Simulation summary

NbCu2CoAl2 (Pmma), -2% uniaxial strain along [010] by r2SCAN meta-GGA → longest Cu bond length in the first coordination shell 3.123 angstrom, ⟨ε⊥⟩ 0.833 %